formula  space group  system  theory  remark  result  experiment
Hf4Mn  I4/m  -  PBEsol+DMFT  -  electronic heat capacity coefficient γ 11.675 mJ/(mol K²)  -
Cu2Ca2Si3  Cmcm  -  a learned potential, harmonic, at constant volume, without any electrons' part, on a structure that the potential relaxed and DFT didn't  -  harmonic heat capacity at 298 K by a learned potential 158.9 J/(mol K)  -
AlRu3Ti2  P4/mmm  (101)-oriented surface, 8.6 Å thin film  PBEsol+DMFT  -  electronic heat capacity coefficient γ 6.714 mJ/(mol K²)  -
Bi2NiSc  P4/nmm  under 2 GPa pressure  PBEsol+DMFT  -  electronic heat capacity coefficient γ 5.412 mJ/(mol K²)  -
CsCuAm2Se4  Cmcm  -  r2SCAN+rVV10  -  energy above hull 0.0 meV/atom; cohesive energy 4.16 eV/atom; states at Fermi level 0.62 per eV per atom; unenhanced Sommerfeld coefficient 11.76 mJ/(mol K²); density 7.40 g/cm³; formation energy with spin-orbit coupling -1.554 eV/atom  -
chalcopyrite cadmium germanium diarsenide (CdGeAs2)  I-42d  -  r2SCAN+rVV10  -  isochoric heat capacity (50 K) 34.4 J/(mol K); isochoric heat capacity (100 K) 64.4 J/(mol K); isochoric heat capacity (200 K) 87.6 J/(mol K); isochoric heat capacity (298 K) 94.0 J/(mol K); isochoric heat capacity (600 K) 98.4 J/(mol K); isochoric heat capacity (1000 K) 99.2 J/(mol K)  heat capacity 96 J/(mol K)
La5Si2As  I4/mcm  -  r²SCAN  -  energy above hull 43 meV/atom; cohesive energy 4.85 eV/atom; states at Fermi level 0.67 per eV per atom; unenhanced Sommerfeld coefficient 12.72 mJ/(mol K²); density 6.06 g/cm³  -
PtCdCl6  P-31c  -  r2SCAN+rVV10  -  vibrational entropy (50 K) 42.4 J/(mol K); vibrational entropy (100 K) 102.4 J/(mol K); vibrational entropy (200 K) 202.4 J/(mol K); vibrational entropy (298 K) 272.8 J/(mol K); vibrational entropy (600 K) 406.4 J/(mol K); vibrational entropy (1000 K) 507.2 J/(mol K)  -
Co5NbSc2B2  P4/mbm  -  r²SCAN  -  energy above hull 52 meV/atom; cohesive energy 5.44 eV/atom; states at Fermi level 0.33 per eV per atom; unenhanced Sommerfeld coefficient 7.8 mJ/(mol K²); density 7.07 g/cm³  -
La3NS3  Pnma  -  r²SCAN  -  vibrational entropy (50 K) 23.8 J/(mol K); vibrational entropy (100 K) 74.9 J/(mol K); vibrational entropy (200 K) 161.7 J/(mol K); vibrational entropy (298 K) 222.6 J/(mol K); vibrational entropy (600 K) 338.8 J/(mol K); vibrational entropy (1000 K) 427.0 J/(mol K)  -
Fe2Rh3Pd  P4/mmm  -  r²SCAN  -  energy above hull 42 meV/atom; cohesive energy 5.09 eV/atom; states at Fermi level 0.45 per eV per atom; unenhanced Sommerfeld coefficient 6.30 mJ/(mol K²); density 10.48 g/cm³  -
Ni6ZnAl3  P21/m  -  r²SCAN  -  energy above hull 36 meV/atom; cohesive energy 4.48 eV/atom; states at Fermi level 0.45 per eV per atom; unenhanced Sommerfeld coefficient 10.7 mJ/(mol K²); density 7.25 g/cm³  -
Bi3Pt2Sr3  Cmcm  -  r2SCAN+rVV10  -  energy above hull 20 meV/atom; cohesive energy 4.10 eV/atom; states at Fermi level 0.34 per eV per atom; unenhanced Sommerfeld coefficient 6.40 mJ/(mol K²); density 9.42 g/cm³; formation energy with spin-orbit coupling -0.843 eV/atom  -
WAlB  Cmcm  -  r²SCAN  -  vibrational entropy (50 K) 2.4 J/(mol K); vibrational entropy (100 K) 12.3 J/(mol K); vibrational entropy (200 K) 35.7 J/(mol K); vibrational entropy (298 K) 56.4 J/(mol K); vibrational entropy (600 K) 101.4 J/(mol K); vibrational entropy (1000 K) 137.7 J/(mol K)  -
InCu4P10  R3m  -  r²SCAN  -  energy above hull 31 meV/atom; cohesive energy 3.62 eV/atom; states at Fermi level 0.31 per eV per atom; unenhanced Sommerfeld coefficient 10.9 mJ/(mol K²); density 4.15 g/cm³  -
Ti7SiN8  Fm-3m  -  r²SCAN  -  heat capacity at constant pressure at 300 K 307 J/(mol K); specific heat at 300 K 0.645 J/(g K); electrons part of heat capacity 5 J/(mol K)  -
Pt7Co2  Fmmm  -  r²SCAN  -  energy above hull 0.0 meV/atom; cohesive energy 5.59 eV/atom; states at Fermi level 0.80 per eV per atom; unenhanced Sommerfeld coefficient 16.92 mJ/(mol K²); density 18.84 g/cm³; formation energy with spin-orbit coupling -0.106 eV/atom  -
Au14PtPd  Amm2  -  r²SCAN  -  energy above hull 16 meV/atom; cohesive energy 3.61 eV/atom; states at Fermi level 0.30 per eV per atom; unenhanced Sommerfeld coefficient 11.2 mJ/(mol K²); density 18.43 g/cm³; formation energy with spin-orbit coupling -0.010 eV/atom  -
AgCa2Si  Fm-3m  -  r²SCAN  -  energy above hull 77 meV/atom; cohesive energy 3.31 eV/atom; states at Fermi level 0.49 per eV per atom; unenhanced Sommerfeld coefficient 4.64 mJ/(mol K²); density 3.79 g/cm³  -
PdPtZrY  F-43m  -  PBEsol+DMFT  -  electronic heat capacity coefficient γ 6.944 mJ/(mol K²)  -
Ru3NiLa2  R-3m  -  r²SCAN  -  energy above hull 3 meV/atom; cohesive energy 5.43 eV/atom; states at Fermi level 0.49 per eV per atom; unenhanced Sommerfeld coefficient 6.90 mJ/(mol K²); density 9.73 g/cm³  -
Mn3CrHf2  R-3m  -  PBEsol+DMFT  -  electronic heat capacity coefficient γ 53.718 mJ/(mol K²)  -
a-Ni54Ti27Mo19  -  -  r²SCAN  a learned potential made the glass  states at Fermi level 0.85 per eV per atom; bare Sommerfeld coefficient 2.4 ×10⁻⁴ k_B/K per atom  -
BiSr3S4  I4/mmm  -  r2SCAN+rVV10  -  energy above hull 94 meV/atom; cohesive energy 4.46 eV/atom; states at Fermi level 0.12 per eV per atom; unenhanced Sommerfeld coefficient 2.24 mJ/(mol K²); density 4.63 g/cm³; formation energy with spin-orbit coupling -1.892 eV/atom  -
melt-quenched amorphous 43.9Nb2O5·56.1ZrO2  -  -  r2SCAN+rVV10  a learned potential made the glass  vibrational entropy at 300 K 2.30 k_B per atom; zero-point energy 70.6 meV/atom  -
InFe4Ta  F-43m  -  r²SCAN  -  energy above hull 36 meV/atom; cohesive energy 4.84 eV/atom; states at Fermi level 0.38 per eV per atom; unenhanced Sommerfeld coefficient 5.40 mJ/(mol K²); density 10.42 g/cm³; formation energy with spin-orbit coupling -0.008 eV/atom  -
Nb2CSe2  R-3m  -  PBEsol+DMFT  -  electronic heat capacity coefficient γ 2.845 mJ/(mol K²)  -
Sc11Ag4Al9  Cmmm  -  r²SCAN  -  energy above hull 32 meV/atom; cohesive energy 4.07 eV/atom; states at Fermi level 0.55 per eV per atom; unenhanced Sommerfeld coefficient 31.4 mJ/(mol K²); density 4.16 g/cm³  -
VO2  I4/m  -  r2SCAN+U  -  vibrational entropy (50 K) 1.5 J/(mol K); vibrational entropy (100 K) 8.1 J/(mol K); vibrational entropy (200 K) 27.0 J/(mol K); vibrational entropy (298 K) 45.9 J/(mol K); vibrational entropy (600 K) 89.4 J/(mol K); vibrational entropy (1000 K) 125.4 J/(mol K)  VO2 (alpha, monoclinic, P21/c): standard entropy 51.5 J/(mol K) (298 K)
MgB9N  R-3m  -  r²SCAN  -  vibrational entropy (50 K) 2 J/(mol K); vibrational entropy (100 K) 11 J/(mol K); vibrational entropy (200 K) 42 J/(mol K); vibrational entropy (298 K) 80 J/(mol K); vibrational entropy (600 K) 202 J/(mol K); vibrational entropy (1000 K) 322 J/(mol K)  -
Mg2TiSnO6  R3  -  r²SCAN  -  vibrational entropy (50 K) 4 J/(mol K); vibrational entropy (100 K) 25 J/(mol K); vibrational entropy (200 K) 90 J/(mol K); vibrational entropy (298 K) 155 J/(mol K); vibrational entropy (600 K) 303 J/(mol K); vibrational entropy (1000 K) 423 J/(mol K)  -
Mg3HfPt2  Pmc21  -  r²SCAN  -  energy above hull 47 meV/atom; cohesive energy 4.58 eV/atom; states at Fermi level 0.47 per eV per atom; unenhanced Sommerfeld coefficient 6.60 mJ/(mol K²); density 9.62 g/cm³; formation energy with spin-orbit coupling -0.757 eV/atom  -